Computed values

Calculations on a VRh3 (110) (Pm-3m)/LaAlO3 (110) (Pm-3m) Schottky contact with r2SCAN+rVV10 with HSE06 band edges (remark: this method failed a lab check: a barrier's change between two metals on one substrate) yield a barrier height ΦBn of 1.31 eV and a barrier height ΦBp of 3.56 eV.
With r2SCAN+rVV10 with HSE06 band edges, we obtain for a TaNi2 (001) (I4/mmm)/SiO2 (001) (I-42d) Schottky contact (remark: this method failed a lab check: a barrier's change between two metals on one substrate) a barrier height ΦBn of 3.42 eV and a barrier height ΦBp of 4.41 eV.
With r2SCAN+rVV10 with HSE06 band edges, we obtain for CoAl(110) on LaScO3(100) (orthorhombic perovskite structure) a barrier height ΦBn of 2.53 eV.
With r2SCAN+rVV10 with HSE06 band edges, we obtain for a TaO2 (100) (P42/mnm)/Rb2Se3 (110) (Cmc21) Schottky contact (remark: this method failed a lab check: a barrier's change between two metals on one substrate) a barrier height ΦBn of 0.909 eV and a barrier height ΦBp of 0.635 eV.
With r2SCAN with HSE06 band edges, we obtain for MgB2 on Ge(001) (remark: this method failed its lab check) a barrier height ΦBn of 0.30 eV and a barrier height ΦBp of 0.36 eV.
With r2SCAN with HSE06 band edges, we obtain for Pt2Sn3 on GaN (000-1) (remark: this method failed its lab check) a barrier height ΦBn of 1.81 eV and a barrier height ΦBp of 1.35 eV.
With r2SCAN+rVV10 with HSE06 band edges, we obtain for a Cu (110) (Fm-3m)/Nb2O5 (100) (C2/c) Schottky contact (remark: this method failed a lab check: a barrier's change between two metals on one substrate) a barrier height ΦBn of 0.205 eV and a barrier height ΦBp of 3.90 eV.
With r2SCAN+rVV10 with HSE06 band edges, we obtain for a Pb (001)/KCl (001) stack a barrier height ΦBn of 2.96 eV.